At the DFT-r2SCAN level, NbLa₂RbO₆ (space group C2/m) shows a DOS effective mass md* of the conduction band of 4.4 m0, an electron effective density of states (Nc) at 300 K of 2.3e+20 per cm³, an energy of the next conduction band above the lowest one of 0.16 eV, an effective mass of a hole (m*h) of 7.0 m0, a hole DOS mass mdh of 14 m0 and a valence-band effective DOS at 300 K of 1.3e+21 per cm³. At the r2SCAN+rVV10 level, LiGaP2Se6 (space group P-31c) shows a DOS effective mass md* of the conduction band of 0.23 m0, an electron effective density of states (Nc) at 300 K of 2.8e+18 per cm³, an energy of the next conduction band above the lowest one of 0.64 eV, an effective mass of a hole (m*h) of 1.0 m0, a hole DOS mass mdh of 3.8 m0 and a valence-band effective DOS at 300 K of 1.9e+20 per cm³. According to DFT-r2SCAN, ordered ZnTe₀.₅S₀.₅ (space group Cm) has a DOS effective mass md* of the conduction band of 0.16 m0, an electron effective density of states (Nc) at 300 K of 1.6e+18 per cm³, an energy of the next conduction band above the lowest one of 0.59 eV, an effective mass of a hole (m*h) of 0.42 m0, a hole DOS mass mdh of 1.4 m0 and a valence-band effective DOS at 300 K of 4.1e+19 per cm³. At the r2SCAN+rVV10 level, C₆H₉N₁₅O₄ (space group P1̄) shows a DOS effective mass md* of the conduction band of 14 m0, an electron effective density of states (Nc) at 300 K of 1.3e+21 per cm³, an energy of the next conduction band above the lowest one of 0.06 eV, an effective mass of a hole (m*h) of 6.3 m0, a hole DOS mass mdh of 7.1 m0 and a valence-band effective DOS at 300 K of 4.7e+20 per cm³. At the r2SCAN+rVV10 level, LaInS3 (space group P21/m) shows a DOS effective mass md* of the conduction band of 1.8 m0, an electron effective density of states (Nc) at 300 K of 6.2e+19 per cm³, an energy of the next conduction band above the lowest one of 0.40 eV, an effective mass of a hole (m*h) of 1.0 m0, a hole DOS mass mdh of 4.0 m0 and a valence-band effective DOS at 300 K of 2e+20 per cm³. At the r2SCAN+rVV10 level, GaInSe₃ (space group Cc) shows a DOS effective mass md* of the conduction band of 0.16 m0, an electron effective density of states (Nc) at 300 K of 1.6e+18 per cm³, an energy of the next conduction band above the lowest one of 0.70 eV, an effective mass of a hole (m*h) of 0.62 m0, a hole DOS mass mdh of 0.99 m0 and a valence-band effective DOS at 300 K of 2.5e+19 per cm³. According to DFT-r2SCAN, RbCsSb₂O₄ (space group C2) has a DOS effective mass md* of the conduction band of 1.8 m0, an electron effective density of states (Nc) at 300 K of 6.1e+19 per cm³, an energy of the next conduction band above the lowest one of 1.06 eV, an effective mass of a hole (m*h) of 3.4 m0, a hole DOS mass mdh of 8.8 m0 and a valence-band effective DOS at 300 K of 6.6e+20 per cm³. At the DFT-r2SCAN level, ordered NaBr₀.₅Cl₀.₅ (space group R3̄m) shows a DOS effective mass md* of the conduction band of 0.37 m0, an electron effective density of states (Nc) at 300 K of 5.7e+18 per cm³, an energy of the next conduction band above the lowest one of 1.88 eV, an effective mass of a hole (m*h) of 2.5 m0, a hole DOS mass mdh of 5.9 m0 and a valence-band effective DOS at 300 K of 3.6e+20 per cm³.